Simulation summary

With PBEsol+DMFT, we obtain for AgNiPd6 (P4/mmm) (ε = +1% along [001], all other strain components zero) a maximum long-time d-shell magnetic moment in the paramagnetic phase of 0.866 μ_B and a largest instantaneous d-shell moment m_inst of 1.049 μ_B.
With PBEsol+DMFT, we obtain for CrPd9Ta2 (P4/mmm) a maximum long-time d-shell magnetic moment in the paramagnetic phase of 4.487 μ_B and a largest instantaneous d-shell moment m_inst of 4.549 μ_B.
Calculations on Nb6Cr7 (R-3m) with PBEsol+DMFT yield a maximum long-time d-shell magnetic moment in the paramagnetic phase of 0.325 μ_B, a largest instantaneous d-shell moment m_inst of 2.046 μ_B and a quasiparticle mass renormalisation of 1.256.
Calculations on CrGe6NbTa4 (P2/m) with PBEsol+DMFT yield a maximum long-time d-shell magnetic moment in the paramagnetic phase of 3.314 μ_B and a largest instantaneous d-shell moment m_inst of 3.566 μ_B.